{"formula": "YBr2F", "sg": "P63/mmc", "xc": "r2SCAN+rVV10", "unit cell volume (8 atoms) [Å³]": 189.4}